First-principles data

compound	space group	system	functional	result
AuScSnS3	Cmcm	temperature: 300 K	r²SCAN	median speed (heat carriers along the best direction) 2.0 km/s; median lifetime (heat carriers along the best direction) 1.1 ps
AgIn2AsS2	I-4m2	at 300 K	r2SCAN+rVV10	median speed (heat carriers along the worst direction) 1.4 km/s; median lifetime (heat carriers along the worst direction) 19 ps
GaSiS3	P-31m	at 600 K	r2SCAN+rVV10	median speed (heat carriers along the best direction) 3.1 km/s; median lifetime (heat carriers along the best direction) 4.8 ps
CrPS4	P-1	at 300 K	r2SCAN+rVV10	median speed (heat carriers along the worst direction) 1.1 km/s; median lifetime (heat carriers along the worst direction) 16 ps
MnGa4O8	C2/m	temperature: 600 K	r2SCAN+U	median speed (heat carriers along the best direction) 2.8 km/s; median lifetime (heat carriers along the best direction) 3.8 ps
bismuth triselenide (Bi2Se3)	P21/m	temperature: 300 K	r2SCAN+rVV10	median speed (heat carriers along the best direction) 1.0 km/s; median lifetime (heat carriers along the best direction) 10 ps
Aurivillius-phase SBT	Cmc21	temperature: 300 K	r²SCAN	median speed (heat carriers along the best direction) 1.7 km/s; median lifetime (heat carriers along the best direction) 1.0 ps
BaErCuSe3	Cmcm	temperature: 600 K	r2SCAN+rVV10	median speed (heat carriers along the worst direction) 1.5 km/s; median lifetime (heat carriers along the worst direction) 9.4 ps
GePO3F	P21/c	temperature: 300 K	r2SCAN+rVV10	median speed (heat carriers along the worst direction) 1.5 km/s; median lifetime (heat carriers along the worst direction) 7.5 ps
BaNi2(AsO4)2	R-3	temperature: 300 K	r2SCAN+U	median speed (heat carriers along the best direction) 2.1 km/s; median lifetime (heat carriers along the best direction) 5.5 ps
AlSiTe3	P-31m	temperature: 600 K	r2SCAN+rVV10	median speed (heat carriers along the best direction) 1.7 km/s; median lifetime (heat carriers along the best direction) 8.3 ps
calcium indate (CaIn2O4)	Pnma	temperature: 300 K	r²SCAN	median speed (heat carriers along the worst direction) 2.2 km/s; median lifetime (heat carriers along the worst direction) 6.4 ps
BiMgIrO6	P-31c	temperature: 300 K	r²SCAN	median speed (heat carriers along the best direction) 1.9 km/s; median lifetime (heat carriers along the best direction) 12 ps
PbTi2O5	Pmmn	temperature: 300 K	r²SCAN	median speed (heat carriers along the worst direction) 1.4 km/s; median lifetime (heat carriers along the worst direction) 2.1 ps
Cs2NaScP2	Ibam	at 600 K	r2SCAN+rVV10	median speed (heat carriers along the worst direction) 1.3 km/s; median lifetime (heat carriers along the worst direction) 7.2 ps
Ga2P3O9F3	P63/m	temperature: 300 K	r²SCAN	median speed (heat carriers along the worst direction) 1.9 km/s; median lifetime (heat carriers along the worst direction) 5.6 ps